Cs2KRbSe2 (space group P-4m2, No. 115) by r2SCAN → unit cell volume 275.3 Å³, number of atoms in the cell 6, volume per atom 45.89 Å³
Cd2ZnHg3S5Te (space group P1, No. 1) by r2SCAN → unit cell volume 313.1 Å³, number of atoms in the cell 12
Pt10NiPd (space group Cm, No. 8) by EAM (force field) → unit cell volume 355.0 Å³, number of atoms in the cell 24
CsRbPdCl4 (space group Pmmm) by SevenNet-l3i5 (machine-learned potential) → unit cell volume 258.5 Å³, number of atoms in the cell 7
CdZnW2O8 (space group P2) by LDA → unit cell volume 137.1 Å³, number of formula units Z 1
TaCu (space group R-3m, No. 166) by ADP (force field) (remark: doubtful: it relaxed to a cell whose proportions differ from the given one's by over 8%) → unit cell volume (hexagonal axes, 6 atoms) 96.20 Å³, volume per atom 16.03 Å³
PtAgGa2 (space group Pmc21, No. 26) by r2SCAN → unit cell volume 134.0 Å³, number of formula units Z 2, volume per atom 16.75 Å³
HfWV2O8 (space group Cmm2, No. 35) by PET-OMat-S (machine-learned potential) → unit cell volume (24 atoms) 280.0 Å³
CuV2O6 (copper(II) metavanadate) (space group P-1, No. 2) by r2SCAN → unit cell volume 110.4 Å³, number of atoms in the cell 9, volume per atom 12.27 Å³
NbF5 (niobium(V) fluoride) (space group C2/m, No. 12) by PET-MAD (a learned potential that was trained on r²SCAN), at its own relaxed structure and not DFT's → unit cell volume (Z = 8) 693.6 Å³, volume per atom 14.45 Å³
MoRuCu (space group I4mm, No. 107) by r2SCAN → unit cell volume (6 atoms) 82.23 Å³
Ta3NbO10 (space group Amm2, No. 38) by SevenNet-l3i5 (machine-learned potential) → unit cell volume 501.5 Å³, number of formula units Z 2, volume per atom 17.91 Å³
Rb2ZnSnTe4 (space group I-42m) by HSE06 → unit cell volume 581.8 Å³, number of formula units Z 2
Sr2MgN6C6O6 (space group R-3, No. 148) by vdW-DF2 → unit cell volume (hexagonal axes, Z = 3) 704.7 Å³
Zr3AlC2N2 (space group P3m1, No. 156) by r2SCAN → unit cell volume (8 atoms) 111.4 Å³, volume per atom 13.93 Å³
YPt3P (space group P4mm, No. 99) by r2SCAN → unit cell volume (Z = 1) 87.15 Å³
LiMg2GaTe4 (space group Pc, No. 7) by r²SCAN+rVV10 → unit cell volume (Z = 2) 503.2 Å³, volume per atom 31.45 Å³
CH2N4 (space group P1, No. 1) by rVV10 → unit cell volume 71.78 Å³, number of formula units Z 1
NaCl-type strontium monoxide by rigid-ion Morse (force field) → unit cell volume (Z = 4) 136.2 Å³
BiCd2VO6 (space group Cmc21) by r2SCAN → unit cell volume (Z = 4) 561.2 Å³
La2Nb3Si4 (space group Pnma, No. 62) by r2SCAN → unit cell volume 711.4 Å³, number of atoms in the cell 36
Fe2Mo (space group P63/mmc) by EAM (force field) → unit cell volume 157.7 Å³, number of atoms in the cell 12, volume per atom 13.14 Å³
Cd3HgS4 (space group P-43m, No. 215) by RPBE+D3 → unit cell volume 206.3 Å³, number of formula units Z 1
TeAsBr (space group P3m1, No. 156) by rev-vdW-DF2 → unit cell volume 86.12 Å³, number of atoms in the cell 3